[r2SCAN meta-GGA] orthorhombic Mg5Zn (Pmma) (remark: metallic, and in good metals electrons carry most of the heat): K/μ = 2.09, longitudinal wave velocity = 5.36 km s⁻¹, shear-wave speed cs = 2.90 km s⁻¹, average elastic wave velocity vm = 3.23 km s⁻¹, TD = 349 K, minimum lattice thermal conductivity = 0.82 W/m·K
[r2SCAN meta-GGA] rhombohedral SrCu3Se3 (R-3) (remark: metallic, and in good metals electrons carry most of the heat): K/μ = 2.59, longitudinal wave velocity = 3.80 km s⁻¹, shear-wave speed cs = 1.92 km s⁻¹, average elastic wave velocity vm = 2.15 km s⁻¹, TD = 230 K, minimum lattice thermal conductivity = 0.55 W/m·K
[r2SCAN+rVV10] CuOF2 (C2/m): K/μ = 2.12, longitudinal wave velocity = 3.49 km s⁻¹, shear-wave speed cs = 1.88 km s⁻¹, average elastic wave velocity vm = 2.10 km s⁻¹, TD = 269 K, minimum lattice thermal conductivity = 0.75 W/m·K
[r2SCAN meta-GGA] tetragonal Hf4Rh3Zn (I4/mmm) (remark: metallic, and in good metals electrons carry most of the heat): K/μ = 3.36, longitudinal wave velocity = 4.03 km s⁻¹, shear-wave speed cs = 1.86 km s⁻¹, average elastic wave velocity vm = 2.10 km s⁻¹, TD = 240 K, minimum lattice thermal conductivity = 0.64 W/m·K
[r2SCAN+U] Co2(AsO4)Cl (P21/m): K/μ = 2.52, longitudinal wave velocity = 5.55 km s⁻¹, shear-wave speed cs = 2.83 km s⁻¹, average elastic wave velocity vm = 3.17 km s⁻¹, TD = 391 K, minimum lattice thermal conductivity = 1.1 W/m·K
[r2SCAN meta-GGA] Ag5BiF8 (I-4m2): K/μ = 8.84, longitudinal wave velocity = 3.58 km s⁻¹, shear-wave speed cs = 1.12 km s⁻¹, average elastic wave velocity vm = 1.28 km s⁻¹, TD = 155 K, minimum lattice thermal conductivity = 0.54 W/m·K
[r2SCAN meta-GGA] Mn2Te3 (P21/m) (remark: metallic, and in good metals electrons carry most of the heat): K/μ = 2.43, longitudinal wave velocity = 3.04 km s⁻¹, shear-wave speed cs = 1.57 km s⁻¹, average elastic wave velocity vm = 1.76 km s⁻¹, TD = 175 K, minimum lattice thermal conductivity = 0.38 W/m·K
[r2SCAN+rVV10] triclinic C7H8N2O3S (P-1): K/μ = 2.25, longitudinal wave velocity = 4.06 km s⁻¹, shear-wave speed cs = 2.15 km s⁻¹, average elastic wave velocity vm = 2.40 km s⁻¹, TD = 338 K, minimum lattice thermal conductivity = 1.0 W/m·K
[r2SCAN meta-GGA] Mg2TeO5 (C2/c): K/μ = 1.88, longitudinal wave velocity = 7.07 km s⁻¹, shear-wave speed cs = 3.94 km s⁻¹, average elastic wave velocity vm = 4.39 km s⁻¹, TD = 586 K, minimum lattice thermal conductivity = 1.7 W/m·K
[r2SCAN meta-GGA] orthorhombic Sr3Ga3Al2 (Cmcm) (remark: metallic, and in good metals electrons carry most of the heat): K/μ = 1.32, longitudinal wave velocity = 4.50 km s⁻¹, shear-wave speed cs = 2.77 km s⁻¹, average elastic wave velocity vm = 3.05 km s⁻¹, TD = 308 K, minimum lattice thermal conductivity = 0.64 W/m·K
[r2SCAN meta-GGA] orthorhombic Y4PtGa3 (Imm2) (remark: metallic, and in good metals electrons carry most of the heat): K/μ = 1.94, longitudinal wave velocity = 4.46 km s⁻¹, shear-wave speed cs = 2.47 km s⁻¹, average elastic wave velocity vm = 2.75 km s⁻¹, TD = 286 K, minimum lattice thermal conductivity = 0.64 W/m·K
[r2SCAN+U] monoclinic nickel molybdate (P21/c): K/μ = 2.00, longitudinal wave velocity = 5.61 km s⁻¹, shear-wave speed cs = 3.07 km s⁻¹, average elastic wave velocity vm = 3.43 km s⁻¹, TD = 437 K, minimum lattice thermal conductivity = 1.2 W/m·K
[r2SCAN meta-GGA] trigonal Sr2Zn6In (P-3m1) (remark: metallic, and in good metals electrons carry most of the heat): K/μ = 3.34, longitudinal wave velocity = 3.44 km s⁻¹, shear-wave speed cs = 1.59 km s⁻¹, average elastic wave velocity vm = 1.79 km s⁻¹, TD = 193 K, minimum lattice thermal conductivity = 0.48 W/m·K
[r2SCAN meta-GGA] AuSn3P2 (I4/mmm) (remark: metallic, and in good metals electrons carry most of the heat): K/μ = 2.36, longitudinal wave velocity = 4.04 km s⁻¹, shear-wave speed cs = 2.10 km s⁻¹, average elastic wave velocity vm = 2.35 km s⁻¹, TD = 250 K, minimum lattice thermal conductivity = 0.59 W/m·K
[r2SCAN+rVV10] tetragonal CaGaAlSe4 (P4/nbm): K/μ = 1.73, longitudinal wave velocity = 4.03 km s⁻¹, shear-wave speed cs = 2.30 km s⁻¹, average elastic wave velocity vm = 2.56 km s⁻¹, TD = 261 K, minimum lattice thermal conductivity = 0.57 W/m·K
[r2SCAN+rVV10] orthorhombic C6H4CrErNO6 (P212121): K/μ = 2.32, longitudinal wave velocity = 4.99 km s⁻¹, shear-wave speed cs = 2.61 km s⁻¹, average elastic wave velocity vm = 2.92 km s⁻¹, TD = 388 K, minimum lattice thermal conductivity = 1.1 W/m·K